Computed values

Within DFT-r2SCAN, rhombohedral Ba$_3$La$_4$O$_9$ (R3) is found to have a shortest La–O bond length of 2.32 angstrom and a shortest Ba–O bond length of 2.60 angstrom. Within DFT-r2SCAN, hexagonal Ba$_2$Si$_5$Sr$_2$Zn$_3$ (P-6m2) is found to have a nearest-neighbour Si–Si distance of 2.46 angstrom, a shortest Zn–Si bond length of 2.46 angstrom, a shortest Sr–Si bond length of 3.33 angstrom and a shortest Ba–Zn bond length of 3.50 angstrom.